1. GaAs0.75P0.25/Si0.125Ge0.875 heterostructure, coherently strained to (110)-oriented Ge: HSE06+SOC hole barrier from the first layer into the second -0.575 eV, theoretical first layer's gap 1.472 eV, theoretical second layer's gap 0.767 eV
2. Ge/Al0.875Ga0.125As heterostructure, coherently strained to (110)-oriented GaAs: HSE06+SOC hole barrier from the first layer into the second 1.168 eV, theoretical first layer's gap 0.711 eV, theoretical second layer's gap 1.961 eV
3. KTa0.5Nb0.5O3/Sr0.5Pb0.5TiO3 heterostructure, coherently strained to (001)-oriented KTa0.5Nb0.5O3: a dielectric-dependent hybrid+SOC hole barrier from the first layer into the second -0.947 eV, theoretical first layer's gap 3.288 eV, theoretical second layer's gap 2.620 eV
4. Sr0.5Ca0.5Zr0.25Sn0.75O3/SrSnO3 heterostructure, coherently strained to (001)-oriented SrSnO3: a dielectric-dependent hybrid+SOC hole barrier from the first layer into the second -0.015 eV, theoretical first layer's gap 5.387 eV, theoretical second layer's gap 4.281 eV
5. β-In0.25Ga1.75O3/β-Al1.25In0.25Ga0.5O3 on β-Al0.5Ga1.5O3(010): a dielectric-dependent hybrid+SOC (remark: this method failed a lab check: barrier for holes) hole barrier from the first layer into the second 0.122 eV
6. CdSe0.3125Te0.6875/InAs0.4375P0.375Sb0.1875 heterostructure, coherently strained to (110)-oriented CdSe0.6875Te0.3125: HSE06+SOC hole barrier from the first layer into the second -0.310 eV, theoretical first layer's gap 1.10 eV, theoretical second layer's gap 0.0867 eV
7. LaAl0.25In0.75O3/KNbO3 heterostructure, coherently strained to (001)-oriented LaAl0.25In0.75O3: a dielectric-dependent hybrid+SOC hole barrier from the first layer into the second -0.108 eV, theoretical first layer's gap 5.284 eV, theoretical second layer's gap 2.800 eV
8. In0.1875Al0.0625Ga0.75N/AlN heterostructure, coherently strained to (0001)-oriented Al0.3125Ga0.6875N: HSE06+SOC (remark: this method failed a lab check: barrier for holes) hole barrier from the first layer into the second 0.770 eV
9. Hg0.125Zn0.8125Mg0.0625Te/Al0.125Ga0.875P0.125Sb0.875 on GaSb(110): HSE06+SOC hole barrier from the first layer into the second -0.591 eV, theoretical first layer's gap 1.62 eV, theoretical second layer's gap 0.588 eV
10. Hg0.0625Zn0.9375Te/In0.875Ga0.125As heterostructure, coherently strained to (110)-oriented GaSb: HSE06+SOC hole barrier from the first layer into the second -0.092 eV, theoretical first layer's gap 1.774 eV, theoretical second layer's gap 0.177 eV
11. PbZr0.5Ti0.5O3/Ba0.5Pb0.5TiO3 heterostructure, coherently strained to (001)-oriented PbZr0.5Ti0.5O3: a dielectric-dependent hybrid+SOC hole barrier from the first layer into the second 0.202 eV, theoretical first layer's gap 3.160 eV, theoretical second layer's gap 2.629 eV
12. KTa0.5Sb0.5O3/YGa0.75In0.25O3 on SrTiO3(001): a dielectric-dependent hybrid+SOC hole barrier from the first layer into the second -0.312 eV, theoretical first layer's gap 5.484 eV, theoretical second layer's gap 5.743 eV
13. AgTaO3/Sr0.5Ca0.5Hf0.5Ti0.5O3 on SrTiO3(001): a dielectric-dependent hybrid+SOC hole barrier from the first layer into the second 0.816 eV, theoretical first layer's gap 3.285 eV, theoretical second layer's gap 4.798 eV
14. SrHfO3/SrHf0.25Sn0.75O3 heterostructure, coherently strained to (001)-oriented PrScO3: a dielectric-dependent hybrid+SOC hole barrier from the first layer into the second 0.151 eV, theoretical first layer's gap 6.371 eV, theoretical second layer's gap 5.359 eV
15. Al0.875Ga0.125As/ZnSe on Ge(110): HSE06+SOC hole barrier from the first layer into the second 0.582 eV, theoretical first layer's gap 1.959 eV, theoretical second layer's gap 2.319 eV
16. β-In0.5Ga1.5O3/β-Al1.25In0.5Ga0.25O3 heterostructure, coherently strained to (010)-oriented β-Al1.25In0.5Ga0.25O3: a dielectric-dependent hybrid+SOC (remark: this method failed a lab check: barrier for holes) hole barrier from the first layer into the second 0.222 eV
17. GaN/Al0.3125Ga0.6875N heterostructure, coherently strained to (0001)-oriented ZnO: HSE06+SOC (remark: this method failed a lab check: barrier for holes) hole barrier from the first layer into the second 0.196 eV
18. GaAs/Hg0.125Mg0.875S heterostructure, coherently strained to (110)-oriented GaAs: HSE06+SOC hole barrier from the first layer into the second 2.084 eV, theoretical first layer's gap 1.304 eV, theoretical second layer's gap 3.422 eV
19. GaSb/Hg0.1875Cd0.8125S0.75Te0.25 on GaSb(110): HSE06+SOC hole barrier from the first layer into the second 1.248 eV, theoretical first layer's gap 0.593 eV, theoretical second layer's gap 1.065 eV
20. GaSb/In0.1875Al0.8125As0.5625Sb0.4375 heterostructure, coherently strained to (001)-oriented In0.7Al0.3As: HSE06+SOC hole barrier from the first layer into the second 0.839 eV, theoretical first layer's gap 0.701 eV